DFT results

According to DFT (r2SCAN), CaFeN4 [P-1, triclinic] has a unit cell volume (12 atoms) of 137.4 Å³ and a volume per atom of 11.45 Å³.

At the DFT (r2SCAN) level, Cs2AgCl [R3m, rhombohedral] shows a volume of the unit cell (hexagonal axes) of 575.4 Å³ and a number of atoms in the cell of 12.

At the DFT (PBE) level, L12 TiCo3 shows a volume of the conventional unit cell (4 atoms) of 46.72 Å³ and a volume per atom of 11.68 Å³.

At the DFT (PBE) level, InGaSb2 [R-3m, rhombohedral] shows a cell volume (hexagonal axes) of 319.9 Å³ and a number of formula units Z of 3.

According to rVV10, MnNiSTe [R3m, rhombohedral] has a unit cell volume (hexagonal axes, 12 atoms) of 246.9 Å³ and a volume per atom of 20.57 Å³.

At the r²SCANh level, Bi3ScNb12O36 [Cm, monoclinic] shows a conventional cell volume of 1299 Å³ and a number of formula units Z of 2.

According to HSE03, HfCrAg [P4/nmm, tetragonal] has a cell volume V (Z = 2) of 100.7 Å³ and a volume per atom of 16.78 Å³.

According to PET-OMat-S (machine-learned potential), Hf3Zr3CoSb2 [P-62m, hexagonal] has a cell volume V (Z = 1) of 189.5 Å³.

According to hybrid DFT (HSE06), ZnBe2N2 [I-4m2] has a unit cell volume (Z = 4) of 183.4 Å³ and a volume per atom of 9.170 Å³.

At the WC level, AuBi3 [P4/mmm, tetragonal] shows a conventional cell volume (Z = 1) of 122.2 Å³.

According to r²SCAN+rVV10, NdIBr2 [C2/m, monoclinic] has a unit cell volume of 648.2 Å³ and a number of atoms in the cell of 16.

According to MACE-MPA-0 (machine-learned potential), Ti3Ag3Au [Cmcm, orthorhombic] has a cell volume V of 484.7 Å³ and a number of formula units Z of 4.

According to DFT (r2SCAN), RbPdPb [F-43m, cubic] has a volume of the conventional unit cell (48 atoms) of 1716 Å³.

At the DFT (PBEsol) level, CoAl (cobalt monoaluminide) [P-6m2, hexagonal] shows a cell volume (2 atoms) of 23.95 Å³ and a volume per atom of 11.97 Å³.

According to revPBE, rock-salt thorium monosulphide has a unit cell volume of 189.0 Å³ and a number of atoms in the cell of 8.

At the PET-OMAD-S (machine-learned potential) level, PdAu2Sn2Sb2 [C2/m, monoclinic] shows a cell volume (14 atoms) of 318.1 Å³.

According to DFT (r2SCAN), Zr3P4 [I-43d, cubic] has a cell volume of 491.7 Å³ and a number of formula units Z of 4.

At the hybrid DFT (HSE06) level, HgScAu [Cmcm, orthorhombic] shows a unit cell volume (Z = 4) of 238.7 Å³ and a volume per atom of 19.89 Å³.

At the DFT (PBEsol) level, Rb2Cs2OBr2 [I4/mmm, tetragonal] shows a volume of the unit cell (14 atoms) of 556.8 Å³.

At the r²SCAN+D3(BJ) level, AsS2 [C2/m, monoclinic] shows a cell volume of 514.5 Å³ and a number of formula units Z of 8.

At the HSE12s level, Ba2Pd3SiZn4 [C222] shows a volume of the unit cell of 429.9 Å³ and a number of formula units Z of 2.

According to hybrid DFT (HSE06), Cu2SiS3 [Cmc21, orthorhombic] has a unit cell volume of 428.6 Å³ and a number of atoms in the cell of 24.

At the MACE-MPA-0 (machine-learned potential) level, Bi3O4Br [P4/mmm, tetragonal] shows a volume of the unit cell (Z = 1) of 151.0 Å³ and a volume per atom of 18.88 Å³.

At the DFT (LDA) level, Al2In2BiAsSb2 [Fmm2, orthorhombic] shows a unit cell volume (Z = 4) of 962.6 Å³.

At the r²SCAN+rVV10 level, KLiO [P4/nmm, tetragonal] shows a unit cell volume (6 atoms) of 76.08 Å³.

According to DFT (r2SCAN), WFeB [Pnma] has a unit-cell volume of 125.5 Å³ and a number of atoms in the cell of 12.

According to BLYP+D3(BJ), cinnabar-type mercury monoxide has a unit-cell volume (Z = 3) of 103.1 Å³.

According to hybrid DFT (HSE06), VCu [P4/mmm] has a unit cell volume (Z = 1) of 24.83 Å³.

At the r²SCAN+D4 level, H6Si4O5 [P321, trigonal] shows a conventional cell volume (Z = 1) of 237.6 Å³ and a volume per atom of 15.84 Å³.

According to r²SCAN-L, La3ScS [Pm-3m, cubic] has a volume of the conventional unit cell (5 atoms) of 171.9 Å³.

According to DFT (r2SCAN), KAu (potassium auride) [Pm-3m, cubic] has a volume of the conventional unit cell (2 atoms) of 60.48 Å³.

According to rev-vdW-DF2, ScCl (scandium(I) chloride) [R-3m, rhombohedral] has a cell volume (hexagonal axes, Z = 6) of 274.2 Å³.